We ran r2SCAN meta-GGA on ZrPd6Cu in P4/mmm and found that its modulus of elasticity in shear is 54 GPa and its E-modulus is 148 GPa.
We ran r2SCAN+U on monoclinic Li2MnP2O7 in P21/c, no. 14 and found that its modulus of elasticity in shear is 39.9 GPa, its E-modulus is 102 GPa, its Poisson ratio is 0.28, its D_calc is 3.03 g/cm3, its bulk modulus is 76.4 GPa and its universal elastic anisotropy index is 0.11.
We ran r2SCAN meta-GGA on NiMn2N2 in I4/mmm and found that its modulus of elasticity in shear is 104 GPa, its E-modulus is 262 GPa, its Poisson ratio is 0.26, its D_calc is 6.70 g/cm3, its bulk modulus is 176 GPa and its universal elastic anisotropy index is 0.44.
When cubic K2VMnH6 in Fm-3m, no. 225 is calculated with r2SCAN meta-GGA, the modulus of elasticity in shear is 38 GPa and the E-modulus is 89 GPa.
When monoclinic ZnMoO3 in C2/c, no. 15 is calculated with r2SCAN+U, the modulus of elasticity in shear is 74 GPa and the E-modulus is 199 GPa.
We ran r2SCAN meta-GGA on orthorhombic TiPt3Al2 in Pmmm, no. 47 and found that its modulus of elasticity in shear is 80.7 GPa, its E-modulus is 214 GPa, its Poisson ratio is 0.33, its D_calc is 12.8 g/cm3, its bulk modulus is 203 GPa and its universal elastic anisotropy index is 0.60.
When Y6RuZn5 in Cmmm is calculated with r2SCAN meta-GGA, the modulus of elasticity in shear is 38.0 GPa, the E-modulus is 96.9 GPa, the Poisson ratio is 0.28, the D_calc is 6.04 g/cm3, the bulk modulus is 71.9 GPa and the universal elastic anisotropy index is 0.34.
When cubic Cs2KFeF6 in Fm-3m, no. 225 is calculated with r2SCAN+U, the modulus of elasticity in shear is 20 GPa and the E-modulus is 51 GPa.
We ran r2SCAN meta-GGA on tetragonal LaPtGa6 in P4/mmm, no. 123 and found that its modulus of elasticity in shear is 35.3 GPa, its E-modulus is 94.2 GPa, its Poisson ratio is 0.33, its D_calc is 8.21 g/cm3, its bulk modulus is 93.8 GPa and its universal elastic anisotropy index is 0.10.
When tetragonal Ho2CoGa8 in P4/mmm, no. 123 is calculated with r2SCAN meta-GGA, the modulus of elasticity in shear is 53.6 GPa, the E-modulus is 134 GPa, the Poisson ratio is 0.25, the D_calc is 8.19 g/cm3, the bulk modulus is 88.1 GPa and the universal elastic anisotropy index is 0.06.
When Sc5Ag4Ga in P4/mmm is calculated with r2SCAN meta-GGA, the modulus of elasticity in shear is 36.1 GPa, the E-modulus is 95.2 GPa, the Poisson ratio is 0.32, the D_calc is 6.13 g/cm3, the bulk modulus is 88.5 GPa and the universal elastic anisotropy index is 1.1.
When NiB4O7 in Cmcm is calculated with r2SCAN+U, the modulus of elasticity in shear is 148 GPa and the E-modulus is 368 GPa.
We ran r2SCAN+rVV10 on AgGaGe2As4 in I-4 and found that its modulus of elasticity in shear is 35 GPa and its E-modulus is 90 GPa.
We ran r2SCAN meta-GGA on trigonal PrGeBO5 in P31, no. 144 and found that its modulus of elasticity in shear is 71 GPa and its E-modulus is 183 GPa.
We ran r2SCAN+U on monoclinic Ba2V3F10 in C2/m, no. 12 and found that its modulus of elasticity in shear is 27.8 GPa, its E-modulus is 73.9 GPa, its Poisson ratio is 0.33, its D_calc is 4.83 g/cm3, its bulk modulus is 70.7 GPa and its universal elastic anisotropy index is 0.30.
When antifluorite K2PtCl6 in Fm-3m, no. 225 is calculated with r2SCAN+rVV10, the modulus of elasticity in shear is 11.5 GPa, the E-modulus is 29.3 GPa, the Poisson ratio is 0.27, the D_calc is 3.58 g/cm3, the bulk modulus is 21.7 GPa and the universal elastic anisotropy index is 0.34. Experimentally, K2PtCl6 (Fm-3m) has a density of 3.499 g/cm³ (cubic, 297 K).